compound & space group & case & functional & result \\
\hline
Ga3 Ir1 La4 & Pmm2 & 193Ir Mössbauer resonance & r2SCAN & δ(Ir) relative to metallic Ir 1.68 mm/s \\
FeIr2Al4 & R-3m & 193Ir Mössbauer spectrum & r2SCAN & δ(Ir) relative to metallic Ir 0.95 mm/s \\
Ag5 Ir1 Sc6 & Cmmm & 193Ir Mössbauer resonance & r2SCAN & δ(Ir) relative to metallic Ir 2.04 mm/s \\
Ir1 Nb2 Ru1 & P4/mmm & 193Ir Mössbauer resonance & r2SCAN & δ(Ir) relative to metallic Ir 1.47 mm/s \\
Ga1 Ge1 Ir2 Mn2 Ti2 & P-4m2 & 193Ir Mössbauer resonance & r2SCAN & δ(Ir) relative to metallic Ir 0.50 mm/s \\
Ca2IrZn7 & P-4m2 & 193Ir Mössbauer spectrum & r2SCAN & δ(Ir) relative to metallic Ir 0.17 mm/s \\
Co1 Ir1 La8 Pd2 & P2/m & 193Ir Mössbauer resonance & r2SCAN & δ(Ir) relative to metallic Ir 3.36 mm/s \\
Ir1 Si2 Y1 & Immm & 193Ir Mössbauer resonance & r2SCAN & δ(Ir) relative to metallic Ir 0.73 mm/s \\
Ba1 In2 Ir2 & I4/mmm & 193Ir Mössbauer resonance & r2SCAN & δ(Ir) relative to metallic Ir 1.21 mm/s \\
In2 Ir2 Mg3 & R-3m & 193Ir Mössbauer resonance & r2SCAN & δ(Ir) relative to metallic Ir 0.35 mm/s \\
Fe2 Ir1 Pt1 & P4/mmm & 193Ir Mössbauer resonance & r2SCAN & δ(Ir) relative to metallic Ir 0.61 mm/s \\
Ir1 Mg6 & Cmcm & 193Ir Mössbauer resonance & r2SCAN & δ(Ir) relative to metallic Ir 0.55 mm/s \\
Ir1 S4 Y5 & I4/mmm & 193Ir Mössbauer resonance & r2SCAN & δ(Ir) relative to metallic Ir 3.23 mm/s \\
CrIrSbO6 & P42nm & 193Ir Mössbauer spectrum & r2SCAN & δ(Ir) relative to metallic Ir -1.10 mm/s \\
ZrIrPdIn & F-43m & 193Ir Mössbauer spectrum & r2SCAN & δ(Ir) relative to metallic Ir 0.72 mm/s; quadrupolar splitting for Ir 0.00 mm/s \\
FeIr2Al8 & Immm & 193Ir Mössbauer spectrum & r2SCAN & δ(Ir) relative to metallic Ir 0.49 mm/s \\
CaIr4P3 & P4/mmm & 193Ir Mössbauer spectrum & r2SCAN & δ(Ir) relative to metallic Ir -0.85 mm/s \\
Ir1 Sc5 Zn4 & P4/mmm & 193Ir Mössbauer resonance & r2SCAN & δ(Ir) relative to metallic Ir 1.47 mm/s \\
Ge1 Ir2 Ti1 & I4/mmm & 193Ir Mössbauer resonance & r2SCAN & δ(Ir) relative to metallic Ir -0.21 mm/s \\
Sr8IrGa2 & C2/m & 193Ir Mössbauer spectrum & r2SCAN & δ(Ir) relative to metallic Ir 1.69 mm/s \\
Ir1 Sb1 Sc1 & Pnma & 193Ir Mössbauer resonance & r2SCAN & δ(Ir) relative to metallic Ir 0.16 mm/s \\
Al2 Ba5 Cl1 In2 Ir1 O13 & P6_3/mmc & 193Ir Mössbauer resonance & r2SCAN & δ(Ir) relative to metallic Ir 0.12 mm/s \\
ordered Rb1.5Na0.5IrO4 & C2/m & 193Ir Mössbauer resonance & r2SCAN & δ(Ir) relative to metallic Ir 2.08 mm/s \\
Ca2 Ir1 Rh3 & P6_3/mmc & 193Ir Mössbauer resonance & r2SCAN & δ(Ir) relative to metallic Ir 1.27 mm/s \\
Bi2 Hf3 Ir1 Zr3 & P-62m & 193Ir Mössbauer resonance & r2SCAN & δ(Ir) relative to metallic Ir 2.51 mm/s \\
Ir2 Ni1 Ru2 & C2/c & 193Ir Mössbauer resonance & r2SCAN & δ(Ir) relative to metallic Ir 0.78 mm/s \\
Zr3RhIr2Zn3 & P-62m & 193Ir Mössbauer spectrum & r2SCAN & δ(Ir) relative to metallic Ir 1.66 mm/s \\
Fe1 Ir1 Ni1 Rh1 & Pmm2 & 193Ir Mössbauer resonance & r2SCAN & δ(Ir) relative to metallic Ir 0.70 mm/s \\
Ir1 Pt2 Sc4 & R-3m & 193Ir Mössbauer resonance & r2SCAN & δ(Ir) relative to metallic Ir 1.34 mm/s \\
TiRh4Ir & Cmmm & 193Ir Mössbauer spectrum & r2SCAN & δ(Ir) relative to metallic Ir 1.15 mm/s \\
In3 Ir2 Sr2 & C2/m & 193Ir Mössbauer resonance & r2SCAN & δ(Ir) relative to metallic Ir 0.02 mm/s \\